| crystal | symmetry | theory | remark | intrinsic thermopower at 300 K with a scattering rate proportional to the density of states [uV/K] | intrinsic thermopower at 600 K with a scattering rate proportional to the density of states [uV/K] | intrinsic thermopower at 900 K with a scattering rate proportional to the density of states [uV/K] |
|---|---|---|---|---|---|---|
| rock-salt YSb | Fm-3m | r2SCAN with spin–orbit coupling | The undoped crystal's own electrons and holes change the coefficient by 10 μV/K or more up to 10²¹ per cm³ at 300 K, up to 10²¹ at 600 K and up to 10²¹ at 900 K, and the second set's often at heavier doping and lower temperature too. Those values, of which some even have their sign reversed, hang on the overlap, and on giving electrons and holes the same relaxation time. r2SCAN can close a real gap. HSE06 gives these bands no gap | -4 | -7 | -9 |